Calculated properties

| Compound | Space group | Functional | Remark | Cell volume V [Å³] | Number of atoms in the cell | Volume per atom [Å³] |
|---|---|---|---|---|---|---|
| Cr | Im-3m | DFT (PBE) | doubtful | 23.04 | 2 | 11.52 |